First-principles data

We ran DFT-r2SCAN on cubic CuPdScSn (F-43m, no. 216) and found that its Sc 3d orbital occupancy per atom is 1.9, its DOS-weighted average of E − E<sub>F</sub> over occupied Sc 3d states is -2.36 eV, its Pd 4d orbital occupancy per atom is 9.4, its DOS-weighted average of E − E<sub>F</sub> over occupied Pd 4d states is -3.61 eV, its Cu 3d orbital occupancy per atom is 9.8 and its DOS-weighted average of E − E<sub>F</sub> over occupied Cu 3d states is -3.35 eV.